* NaSiBO4 in P63: DFT-r2SCAN Froehlich coupling parameter of the electron polaron 2.42, electron-polaron binding energy Eb 203 meV, m*_pol (electron) 0.85 m0, hole polaron coupling constant (Froehlich alpha) 5.67, average LO phonon energy 81 meV
* MgAs2 in I4122: DFT-r2SCAN Froehlich coupling parameter of the electron polaron 0.289, electron-polaron binding energy Eb 7.5 meV, m*_pol (electron) 0.17 m0, hole polaron coupling constant (Froehlich alpha) 0.436, hole polaron binding energy 11 meV, m* (hole polaron) 0.37 m0
* Y2Te4O11 in C2/c: DFT-r2SCAN Froehlich coupling parameter of the electron polaron 3.74, electron-polaron binding energy Eb 207 meV, hole polaron coupling constant (Froehlich alpha) 4.28, hole polaron binding energy 241 meV, average LO phonon energy 52 meV
* Sr6P3N in R-3: r²SCAN+rVV10 and r²SCAN Froehlich coupling parameter of the electron polaron 0.873, electron-polaron binding energy Eb 31 meV, m*_pol (electron) 0.30 m0, hole polaron coupling constant (Froehlich alpha) 2.99, hole polaron binding energy 109 meV, m* (hole polaron) 5.6 m0
* Bi2CuScS5 in Cmc21: DFT-r2SCAN Froehlich coupling parameter of the electron polaron 0.882, electron-polaron binding energy Eb 24 meV, m*_pol (electron) 0.44 m0, hole polaron coupling constant (Froehlich alpha) 1.54, hole polaron binding energy 42 meV, average LO phonon energy 27 meV
* K2Te2O5 in P21/c: DFT-r2SCAN Froehlich coupling parameter of the electron polaron 4.78, electron-polaron binding energy Eb 212 meV, hole polaron coupling constant (Froehlich alpha) 6.09, average LO phonon energy 42 meV
* CaBaSi in Pnma: DFT-r2SCAN Froehlich coupling parameter of the electron polaron 0.502, electron-polaron binding energy Eb 13 meV, m*_pol (electron) 0.33 m0, hole polaron coupling constant (Froehlich alpha) 0.897, hole polaron binding energy 23 meV
* NbRhSr4O8 in Cmmm: DFT-r2SCAN Froehlich coupling parameter of the electron polaron 1.80, electron-polaron binding energy Eb 108 meV, hole polaron coupling constant (Froehlich alpha) 3.70, hole polaron binding energy 227 meV, average LO phonon energy 57 meV
* Ga5La3SiO14 in P3: DFT-r2SCAN Froehlich coupling parameter of the electron polaron 2.71, electron-polaron binding energy Eb 136 meV, m*_pol (electron) 0.76 m0, average LO phonon energy 48 meV
* Ga2ZnTe2Se2 in C2: r²SCAN+rVV10 and r²SCAN Froehlich coupling parameter of the electron polaron 0.353, electron-polaron binding energy Eb 9.4 meV, m*_pol (electron) 0.23 m0, hole polaron coupling constant (Froehlich alpha) 0.518, hole polaron binding energy 14 meV, m* (hole polaron) 0.33 m0
* Zr2La2O7 in Fd-3m: DFT-r2SCAN Froehlich coupling parameter of the electron polaron 2.97, electron-polaron binding energy Eb 219 meV, m*_pol (electron) 2.3 m0, average LO phonon energy 71 meV
* LaAgOS in P4/nmm: DFT-r2SCAN Froehlich coupling parameter of the electron polaron 1.47, electron-polaron binding energy Eb 56 meV, m*_pol (electron) 0.50 m0, hole polaron coupling constant (Froehlich alpha) 2.21, hole polaron binding energy 86 meV, m* (hole polaron) 1.3 m0
* Mg(AsF6)2 in P-1: r²SCAN+rVV10 and r²SCAN Froehlich coupling parameter of the electron polaron 3.41, electron-polaron binding energy Eb 224 meV, m*_pol (electron) 1.9 m0, average LO phonon energy 62 meV
* LiH3Se2O6 in Pc: DFT-r2SCAN Froehlich coupling parameter of the electron polaron 4.82, electron-polaron binding energy Eb 361 meV, m*_pol (electron) 10 m0, hole polaron coupling constant (Froehlich alpha) 5.00, hole polaron binding energy 372 meV, m* (hole polaron) 13 m0
* Cs2AgI3 in Pnma: r²SCAN+rVV10 and r²SCAN Froehlich coupling parameter of the electron polaron 2.33, electron-polaron binding energy Eb 29 meV, m*_pol (electron) 0.56 m0, hole polaron coupling constant (Froehlich alpha) 4.83, hole polaron binding energy 62 meV, average LO phonon energy 12 meV
* MoZrO5 in C2/c: DFT-r2SCAN Froehlich coupling parameter of the electron polaron 4.85, electron-polaron binding energy Eb 270 meV, average LO phonon energy 51 meV